Calculated properties

We ran r2SCAN on tetragonal VMo₂Cr in #129 and found that its energy of formation is -0.1 eV/atom.

When rhombohedral LaCo in #166 is calculated with PET-OMat-S (machine-learned potential), the energy of formation is -0.1 eV/atom.

When cubic K₂ThIrO₆ in #225 is calculated with r2SCAN, the energy of formation is -2.1 eV/atom.

When trigonal Na₃Li₂AlF₉ in #164 is calculated with r2SCAN, the energy of formation is -3.0 eV/atom.

When BaAu2In2 in I4/mmm is calculated with r2SCAN, the energy of formation is -0.6 eV/atom.

We ran optB86b-vdW on orthorhombic GdScS₃ in #62 and found that its energy of formation is -2.1 eV/atom.

We ran PBEsol on tetragonal Zr₂TiPt in #123 and found that its energy of formation is -0.5 eV/atom.

When rhombohedral Na₂ThTeO₆ in #148 is calculated with r2SCAN, the energy of formation is -2.3 eV/atom.